Calculated properties

Q: What does DFT-r2SCAN give for Zr2PdSb3 [P-4m2] (+1.5% biaxial strain in the (001) plane)?
A: The a is 4.014 Å, the c is 8.537 Å, the ρ is 7.897 g/cc, the mean nearest-neighbor separation is 2.945 Å, the d_min(Zr–first shell) is 2.998 Å and the distance from Zr to its farthest first-shell neighbor is 3.095 Å.

Task: estimate the DFT-r2SCAN result for Cl_P (3-fold site) in Y2Ni12P7 [P-6] (on 1 of 14 sublattice sites).
Answer: a 9.051 Å, c 3.682 Å, avg. dopant–NN distance (3 neighbors) 2.431 Å and relative variation of the volume per atom 1.964 %